compound & space group & functional & result \\
\hline
UNiGa & P-62m, #189 & r2SCAN & Bader volume averaged over U sites 20.6 Å³; Bader volume averaged over Ni sites 15.3 Å³; Bader volume averaged over Ga sites 16.1 Å³ \\
NaHgAlCl4 & P21/m & r²SCAN+rVV10 & Bader volume averaged over Na sites 9.8 Å³; Bader volume averaged over Hg sites 43.3 Å³; Bader volume averaged over Al sites 4.5 Å³; Bader volume averaged over Cl sites 34.0 Å³ \\
Ca2Al7 & R-3m, #166 & r2SCAN & Bader volume averaged over Ca sites 14.8 Å³; Bader volume averaged over Al sites 21.7 Å³ \\
Ag3SbO4 & P4122, #91 & r2SCAN & Bader volume averaged over Ag sites 18.2 Å³; Bader volume averaged over Sb sites 9.2 Å³; Bader volume averaged over O sites 12.0 Å³ \\
Cs2LiRhBr6 & P-3m1, #164 & r²SCAN+rVV10 & Bader volume averaged over Cs sites 37.2 Å³; Bader volume averaged over Li sites 3.6 Å³; Bader volume averaged over Rh sites 14.6 Å³; Bader volume averaged over Br sites 34.8 Å³ \\
CaTiSe3 & P63/mmc & r²SCAN+rVV10 & Bader volume averaged over Ca sites 16.3 Å³; Bader volume averaged over Ti sites 9.3 Å³; Bader volume averaged over Se sites 31.0 Å³ \\
Ta2Ir2In & P4/mbm, #127 & r2SCAN & Bader volume averaged over Ta sites 13.4 Å³; Bader volume averaged over Ir sites 20.5 Å³; Bader volume averaged over In sites 19.3 Å³ \\
La2Fe9Al & Cmmm & r2SCAN & Bader volume averaged over La sites 20.6 Å³; Bader volume averaged over Fe sites 15.3 Å³; Bader volume averaged over Al sites 12.7 Å³ \\
ScMnCoGe2 & I-4m2 & r2SCAN & Bader volume averaged over Sc sites 11.7 Å³; Bader volume averaged over Mn sites 12.3 Å³; Bader volume averaged over Co sites 14.0 Å³; Bader volume averaged over Ge sites 19.6 Å³ \\
Zr2Zn2InGa & P-6m2, #187 & r2SCAN & Bader volume averaged over Zr sites 16.4 Å³; Bader volume averaged over Zn sites 17.1 Å³; Bader volume averaged over In sites 22.7 Å³; Bader volume averaged over Ga sites 20.1 Å³ \\
MnNiRhAl & F-43m & r2SCAN & Bader volume averaged over Mn sites 10.4 Å³; Bader volume averaged over Ni sites 14.3 Å³; Bader volume averaged over Rh sites 20.8 Å³; Bader volume averaged over Al sites 6.1 Å³ \\
La3ZnSn2 & Pnma & r2SCAN & Bader volume averaged over La sites 27.4 Å³; Bader volume averaged over Zn sites 23.7 Å³; Bader volume averaged over Sn sites 40.1 Å³ \\
ZrRuIrSn & I-4m2 & r2SCAN & Bader volume averaged over Zr sites 12.2 Å³; Bader volume averaged over Ru sites 18.2 Å³; Bader volume averaged over Ir sites 21.2 Å³; Bader volume averaged over Sn sites 16.2 Å³ \\
Y4In2O & P21/m, #11 & r2SCAN & Bader volume averaged over Y sites 19.5 Å³; Bader volume averaged over In sites 46.5 Å³; Bader volume averaged over O sites 14.0 Å³ \\
MgAlH5 & C2221, #20 & r2SCAN & Bader volume averaged over Mg sites 5.9 Å³; Bader volume averaged over Al sites 4.5 Å³; Bader volume averaged over H sites 10.4 Å³ \\
Cs2KNaTe2 & Ibam, #72 & r²SCAN+rVV10 & Bader volume averaged over Cs sites 44.1 Å³; Bader volume averaged over K sites 22.8 Å³; Bader volume averaged over Na sites 11.2 Å³; Bader volume averaged over Te sites 65.6 Å³ \\